Compound  Symmetry  Functional  Remark  Result
TlTaF6  P4_2/mcm  r2SCAN  -  unit cell volume 294.4 Å³; number of formula units Z 2; volume per atom 18.40 Å³
Sr2HfZrO6  I4/m  PBE  -  unit cell volume 281.6 Å³; number of formula units Z 2
KSnPS4  P2_1/c  r2SCAN  -  unit cell volume 751.8 Å³; number of atoms in the cell 28
Rb2KSbF6  R3  r2SCAN  -  unit cell volume (hexagonal axes) 588.6 Å³; number of atoms in the cell 30; volume per atom 19.62 Å³
BaAl2O4  C2  GAM  -  unit cell volume 431.9 Å³; number of atoms in the cell 28
cubic SrF2  -  revTPSS  -  unit cell volume (12 atoms) 196.7 Å³; volume per atom 16.39 Å³
Ba3Au8  C2/m  r2SCAN  -  unit cell volume 587.8 Å³; number of formula units Z 2; volume per atom 26.72 Å³
ordered CdS0.5Se0.5  I4_1/amd  TM  -  unit cell volume (16 atoms) 340.2 Å³
Mn4BeB4  Immm  r2SCAN  -  unit cell volume 153.2 Å³; number of atoms in the cell 18; volume per atom 8.510 Å³
Sn2GeC  P-4m2  PBE  -  unit cell volume (4 atoms) 89.91 Å³
CuSn  P2/m  r2SCAN  doubtful: it relaxed to a cell whose proportions differ from the given one's by over 8%  unit cell volume (Z = 3) 117.0 Å³; volume per atom 19.50 Å³
WRh5  Cmcm  r2SCAN  -  unit cell volume (48 atoms) 670.1 Å³
ZnFeI4  I-4  r2SCAN+U+rVV10  -  unit cell volume 441.5 Å³; number of formula units Z 2
Ta2IrAl3  Cmcm  r2SCAN  -  unit cell volume (24 atoms) 366.5 Å³; volume per atom 15.27 Å³
SnPtS2Se2  C2/m  LDA  -  unit cell volume 261.3 Å³; number of formula units Z 2
Sc3RhC4  Immm  r2SCAN+rVV10  -  unit cell volume (Z = 2) 184.2 Å³; volume per atom 11.51 Å³
TlZn2GaTe4  Ama2  r2SCAN  -  unit cell volume (Z = 4) 1018 Å³
ZnSe  -  AM05  -  unit cell volume 185.2 Å³; number of atoms in the cell 8
NiHf2O6  P321  r2SCAN+U  -  unit cell volume 298.4 Å³; number of formula units Z 3
Hg2MgTe3  P-3m1  HISS  -  unit cell volume (6 atoms) 164.7 Å³
Be3B2O3N2  R3m  r2SCAN  -  unit cell volume (hexagonal axes, 30 atoms) 192.9 Å³
MgCuO2  P-6m2  MACE-MPA-0 (machine-learned potential)  -  unit cell volume (Z = 1) 44.74 Å³
Bi4SbO4I  C2/m  r2SCAN  -  unit cell volume 422.5 Å³; number of atoms in the cell 20
Ba3SrLa2O6  C2  r2SCAN  -  unit cell volume 454.3 Å³; number of formula units Z 2; volume per atom 18.93 Å³
Ge3Sn  P-4m2  GFN1-xTB (tight binding)  -  unit cell volume (4 atoms) 104.3 Å³; volume per atom 26.07 Å³
Ca3Mg3Ga2  P-62m  r2SCAN  -  unit cell volume 214.3 Å³; number of atoms in the cell 8; volume per atom 26.79 Å³
Ba2SrCl6  P-62m  PBEsol  -  unit cell volume 240.0 Å³; number of atoms in the cell 9
ScTiAu4Al2  P4/mmm  LDA  -  unit cell volume (8 atoms) 130.2 Å³
Cs2KAgF6  Fm-3m  PBE  -  unit cell volume (40 atoms) 832.0 Å³
MgIn2GeN4  I-42m  r2SCAN  -  unit cell volume 217.6 Å³; number of formula units Z 2
KZnP  P63/mmc  MACE-MPA-0 (machine-learned potential)  -  unit cell volume 152.7 Å³; number of formula units Z 2
CdZnTe2  P3m1  PET-OMat-S+D3(BJ) (machine-learned potential)  -  unit cell volume 125.4 Å³; number of formula units Z 1